DFT results

Within GGA-PBEsol, Li2MgPb3 in P4/mmm is found to have a density of 7.95 g/cm³ and a states at Fermi level of 0.34 per eV per atom.